{"compound": "BaGa3Pd", "space_group": "Cmcm", "method": "r²SCAN", "electrical resistivity of a square nanowire 8 nm wide at room temperature (r2SCAN) [μΩ cm]": 41.1}